| Crystal | Space group | Functional | Remark | Total spin moment [μB/formula unit] |
|---|---|---|---|---|
| CoUTiO6 | P312 | r²SCAN+U | - | 0.00 |
| V5Se8 | C2/m | r²SCAN+rVV10 | - | 9.00 |
| Rb2BiCl4 | I4/mcm | r²SCAN | - | 0.00 |
| Cs2GeCl6 | Fm-3m | HSEsol | - | 0.00 |
| NbFe2Ni8 | C2/m | r²SCAN | - | 9.53 |
| Mg2ZnO3 | P-3m1 | r²SCANh | - | 0.00 |
| Na2CuMnF8 | Cmmm | r²SCAN+U | - | 0.00 |
| MgSiAs2 | P41212 | r²SCAN | - | 0.00 |
| Ni2SiO4 | Cmmm | r²SCAN+U+rVV10 | - | 0.00 |
| VMo9 | P4/m | r²SCAN | - | 0.00 |
| V2Re2FeSi | Cmmm | r²SCAN | - | 0.00 |
| CoAu5Zn6 | C2/m | r²SCAN | - | 0.00 |
| Sr8Mn7TaSe8O48 | C2 | r²SCAN+U | the magnetic order is undecided | 4.00 |
| CaNi4O8 | R-3m | r²SCAN | - | 0.00 |
| SrNi3V4O12 | P-1 | r²SCAN | another spin order may be lower | 2.0 |
| LuPtP | P-6m2 | r²SCAN | - | 0.00 |
| Tl2SrFeBr6 | P-1 | r²SCAN+U+rVV10 | - | 0.00 |
| Na4GeO3 | Cc | r²SCAN | - | 0.00 |
| CoFe | Pm-3m | HSE | - | 4.96 |
| MoB4 | P63/mmc | r²SCAN | - | 0.00 |
| Co2NiPd3 | P3m1 | GGA-PBEsol | another spin order may be lower | 5.27 |
| MnNi2In4 | P4/mmm | r²SCAN | - | 0.00 |
| Ti2MoAu | P4/mmm | r²SCAN | - | 0.00 |
| MgPdHg2Bi2 | F222 | GGA-PBE | - | 0.00 |
| KRhSeS | P3m1 | GGA-PBE | - | 0.00 |
| double perovskite Y2CoRuO6 | - | r²SCAN+U | - | 0.00 |
| ZrCu2P2 | Pnma | r²SCAN | - | 0.00 |
| SnF2 | P4/nmm | r²SCAN+rVV10 | - | 0.00 |
| V3B2 | P4/mbm | r²SCAN | - | 0.00 |
| Ta2CTe2 | P-3m1 | LDA | - | 0.00 |
| CuRhF6 | P312 | r²SCAN | - | 0.00 |
| TaIrB2 | P-6m2 | GGA-PBEsol | - | 0.00 |